crystal & symmetry & case & functional & remark & result \\
\hline
NiCoPt₄ & No. 129 & shear strain of +4.5% between the [110] and [001] directions & PET-OMat-S (machine-learned potential) & - & energy relative to the unstrained cell 8.774 meV/atom; shear stress 4.450 GPa \\
N₂H₁₀In₂B₂P₄O₁₈ & No. 2 & - & r²SCAN & - & distance to the next valence band 0.00 eV \\
SnNiLa₃ & No. 194 & - & r²SCAN & - & electrons per atom (filled shells, Sn 5s) 1.4; band centre from the Fermi level (filled shells, Sn 5s) -7.10 eV; electrons per atom (filled shells, Sn 5p) 2.9; band centre from the Fermi level (filled shells, Sn 5p) -1.82 eV \\
AgZn2GaS4 & I-42m & - & HSE06 & - & volume 21 Å³ per atom \\
Ni₂Mg₂Ca & No. 139 & - & r²SCAN & - & interband ε2 (3 eV) 9.6; interband ε2 (5 eV) 1.9 \\
Ni₂GdP₂ & No. 139 & - & PBEsol & - & current weighted mean free path at 300 K 9.8 nm; size of the currents spin polarisation 0.0 % \\
monoclinic HfO₂ & - & nearest-neighbor In_Hf–La_Hf pair & HSE06 & the host may rearrange around In_Hf–La_Hf(+2); shallow levels aren't counted & highest stable charge 2 e \\
P63/mmc C(0001) on C2/m TaSb2(20-1) & - & - & r²SCAN+rVV10 & - & work of separation 0.31 J/m²; shortest distance across 3.46 Å; contact potential -0.71 eV \\
InAsSe & No. 62 & - & r²SCAN+rVV10 and r²SCAN & - & strongest infrared line 177 cm-1; strongest infrared line's intensity 157 km/mol; total infrared intensity 408 km/mol; highest polar longitudinal frequency 245 cm-1 \\
SnScO₂ & No. 166 & - & r²SCAN & - & states at Fermi level with spin-orbit coupling 0.10 per eV per atom \\
Ga₄MnBeSe₈ & No. 81 & - & r²SCAN & - & mean Bader basin volume (Be) 2.6 Å³; mean Bader basin volume (Mn) 14.9 Å³; mean Bader basin volume (Ga) 14.6 Å³; mean Bader basin volume (Se) 32.0 Å³ \\
NaBr₁₁ & No. 2 & - & r²SCAN & - & r2SCAN gap without the coupling 1.84 eV \\